Within r²SCAN, HgB4O6F2 (P-1) is found to have an electron effective mass at 17° from the b axis of 0.67 m0, an electron effective mass m_e* at 7° to [10−1] of 1.3 m0 and a m_n* at 27° to the bc-plane normal of 1.8 m0.